First-principles data

BaV6O11 (P63/mmc); PBE+D3 (remark: in the listed cell's axes, as a mean over any domains of the calculated P6_3mc structure); elastic tensor component C11: 345 GPa; elastic tensor component C12: 152 GPa; elastic tensor component C13: 123 GPa; elastic tensor component C33: 226 GPa; elastic tensor component C44: 87.7 GPa; elastic tensor component C66: 96.2 GPa
AlCu2InNi2Ti2 (No. 115); DFT-r2SCAN; partial DOS of Ti 3d states at E_F per eV and Ti atom: 0.97; partial DOS of Ni 3d states at E_F per eV and Ni atom: 0.42; partial DOS of Cu 3d states at E_F per eV and Cu atom: 0.15; partial DOS of In 5s states at E_F per eV and In atom: 0.011; partial DOS of In 5p states at E_F per eV and In atom: 0.17; partial DOS of Al 3p states at E_F per eV and Al atom: 0.28
Cr2HgO4 (No. 141), (100) biaxial strain, ε = -1%; DFT-PBEsol; computed min. direct gap: 0.502 eV
CaPd2Zn2 (No. 139); DFT-r2SCAN; partial DOS of Ca 3d states at E_F per eV and Ca atom: 0.28; partial DOS of Pd 4d states at E_F per eV and Pd atom: 0.11; partial DOS of Zn 3d states at E_F per eV and Zn atom: 0.007
Y2CuO4 (Cmce), (311) surface; DFT-r2SCAN; surface IP: 5.43 eV
BaBeO4Si (No. 8), conduction electrons; HSE06+SOC; Seebeck coefficient at 300 K and a carrier concentration of 1e+18 cm⁻³: -403 uV/K; Seebeck coefficient at 300 K and a carrier concentration of 1e+19 cm⁻³: -212 uV/K; Seebeck coefficient at 300 K and a carrier concentration of 1e+20 cm⁻³: -68 uV/K
CdHg4S3Te2 (No. 160); DFT (LDA); lowest ω_opt(Γ) (< 0 if imaginary): 16.57 1/cm
La3P2Pt3, (001)-oriented slab, ~8 Å thick, indexed on the ordered crystal's axes, outermost Pt replaced by Au; rMS-RPBEl; density of states N(E) averaged over approximately E_F ± 0.2 eV: 0.538 states/eV per atom
SrSi7P10 (P1), P vacancy, site 1a at 0.55 0.16 0.91; r²SCAN with HSE06 band edges; 300 K emission peak width (FWHM) for capture of a VBM hole by the 0 charge state: 0.29 eV
CoLaSrY2 (No. 123); r²SCAN+rVV10+SOC; density of states N(E) averaged over approximately E_F ± 0.4 eV: 1.084 states/eV per atom
Lu on InGaP2(001); r²SCAN with HSE06 band edges (remark: this method failed a lab check: a barrier's change between two contacts on one III–V crystal; this method failed a lab check: a barrier's change between two nitrides or other such compounds on Si or Ge); Schottky barrier Φ_n: 0.48 eV; Schottky barrier Φ_p: 1.25 eV
Ag2Cs2S4Zr (No. 21); r²SCAN+rVV10; E_hull: 3 meV/atom; atomisation energy per atom: 4.14 eV/atom; calculated density: 4.53 g cm⁻³
EuO8TlW2 (No. 15); DFT-r2SCAN; number of 4f electrons per europium atom in filled states: 6.1; centroid of the occupied Eu 4f PDOS (E_VBM = 0): -1.05 eV; number of 5d electrons per tungsten atom in filled states: 3.1; centroid of the occupied W 5d PDOS (E_VBM = 0): -4.07 eV; number of 2p electrons per oxygen atom in filled states: 4.8; centroid of the occupied O 2p PDOS (E_VBM = 0): -2.35 eV
Zr3Ga3C5 (P63/mmc); DFT-PBEsol; rigidity modulus: 145 GPa; Young's modulus: 347 GPa
amorphous Al2O3, C on O's site, mean over sites; DFT-HSE06 (remark: this method missed its lab check; a learned potential made the glass; often inside a band); vertical trap level above the valence band edge for q = +1 → 0: 5.61 eV; vertical charge transition level below the CBM, charge +1 to 0: -0.15 eV; vertical trap level above the valence band edge for q = 0 → +1: 0.24 eV; vertical charge transition level below the CBM, charge 0 to +1: 5.22 eV; vertical trap level above the valence band edge for q = -1 → -2: 5.90 eV; vertical charge transition level below the CBM, charge -1 to -2: -0.44 eV
PtC4O2N2H10Cl2 (No. 2); r²SCAN+rVV10; dE_g/dP: -131 meV/GPa; computed V(dE_g/dV): 1.87 eV; computed hydrostatic deformation potential of the lowest direct gap (dE/d ln V): 1.83 eV; inverse volume compressibility: 14.2 GPa
K2LiScBr6 (I4/m); DFT-PBEsol; static dielectric constant κ: 13.0
Ag3Au3In2 (Pmmm); DFT-r2SCAN; density of states at the Fermi level: 0.28 per eV per atom
Na3NpS4 (No. 13); r²SCAN shifted to the HSE06 gap; computed absorption onset relative to the band gap: 0.14 eV; energy at which direct absorption first reaches 10 per micrometre: 1.32 eV; direct-transition absorption coefficient α(589 nm): 13 per μm; ideal solar cell efficiency η (thickness L = 0.5 μm, direct absorption): 28.0 %
ClIO2Tl2 (No. 25); DFT-r2SCAN (remark: doubtful: it includes the strain energy of another functional's geometry); E_f: -0.73 eV/atom
BaGa2Ge2Sr2 (No. 71); DFT-r2SCAN; ⟨V_Bader⟩(Ba): 28.2 Å³; ⟨V_Bader⟩(Sr): 22.4 Å³; ⟨V_Bader⟩(Ga): 25.1 Å³; ⟨V_Bader⟩(Ge): 39.1 Å³
L10 PtV, for T = 300 K; DFT-r2SCAN (remark: metallic, and in good metals electrons carry most of the heat; the lattice part leaves out scattering by electrons, so may be too high); κ_e (Wiedemann–Franz, 300 K): 56 W m⁻¹ K⁻¹; κ_ph: 20 W m⁻¹ K⁻¹; isotope-pure lattice thermal conductivity (LTC): 20 W m⁻¹ K⁻¹; κ_lat (grain size 100 nm): 13 W m⁻¹ K⁻¹; lattice contribution to the thermal diffusivity: 7.2 mm²/s; heat capacity at constant volume (C_v): 2.74 MJ/(m³ K); heat-capacity-weighted anharmonic phonon linewidth as a percentage of frequency: 0.84
La2O2Te (No. 139), native oxygen interstitial, at the chemical potential limit most favorable to the defect; r²SCAN with HSE06 band edges (remark: further charges may be stable); midgap formation energy: 0.71 eV
BiKMgS3 (No. 11); r²SCAN+rVV10; splitting of the top two valence bands: 0.00 eV